DFT results

CoCrWO6 [P42nm, tetragonal] was studied in r²SCAN+U, where its magnetic moment equals 0.00 μB/formula unit. Within r²SCAN+rVV10, NiTe3 [R-3, rhombohedral] is found to have a total spin moment per formula unit of 0.00 μB.